Simulation summary

PdPt3 (Cmmm), in the Pt3Cu lattice by PBEsol+DMFT → Sommerfeld coefficient γ 16.176 mJ/(mol K²)
ordered Ta0.75Nb0.25Fe3 (Im-3m) by PBEsol+DMFT → Sommerfeld coefficient γ 35.800 mJ/(mol K²)